| Compound | Symmetry | Theory | Fermi-level density of states [per eV per atom] |
|---|---|---|---|
| monoclinic ordered NiTe1.5Se0.5 | C2/m | r²SCAN+rVV10 | 0.50 |
| tetragonal Cr2MnRu | P4mm | DFT-r2SCAN | 0.33 |
| tetragonal AlIr2Mn | P4/mmm | DFT-r2SCAN | 0.41 |
| Y3Mg3Pt2Au | P-62m | DFT-r2SCAN | 0.80 |
| CaRuRhGe2 | I-4m2 | DFT-r2SCAN | 0.46 |
| hexagonal CuInSc | P-6m2 | DFT-r2SCAN | 0.61 |
| tetragonal AuCuTaTi | P4mm | DFT-r2SCAN | 0.40 |
| rhombohedral AgAl3 | R-3m | DFT-r2SCAN | 0.32 |
| rhombohedral Pt3Sn4 | R-3m | DFT-r2SCAN | 0.31 |
| rhombohedral C3Hf4P | R-3m | DFT-r2SCAN | 0.13 |
| monoclinic BiNi2Te3 | C2/m | r²SCAN+rVV10 | 0.35 |
| tetragonal InSb2Zr5 | I4/mcm | DFT-r2SCAN | 0.55 |
| Pt5ZnBi | P4/mmm | DFT-r2SCAN | 0.48 |
| tetragonal Al2Zn | I4/mmm | DFT-r2SCAN | 0.36 |
| hexagonal AuCuP2Sr2 | P-6m2 | DFT-r2SCAN | 0.10 |
| orthorhombic AgNa2PuSb2 | Pmc2_1 | r²SCAN+rVV10 | 0.23 |